Calculated properties

r2SCAN+rVV10 gives BaCe2Si2S8 in #9 a cell volume V (52 atoms) of 1296 Å³. MACE-MPA-0 (machine-learned potential) predicts that the cobalt zinc germanide Co3Zn2Ge2 in #166 has a cell volume V (hexagonal axes) of 275.3 Å³, a number of formula units Z of 3 and a volume per atom of 13.11 Å³. r²SCAN gives La2AsSb in #166 a cell volume V (hexagonal axes) of 389.6 Å³ and a number of formula units Z of 3. r2SCAN+U+rVV10 predicts that the copper aluminum oxide Cu7Al2O10 in #2 has a cell volume V of 379.2 Å³ and a number of atoms in the cell of 38.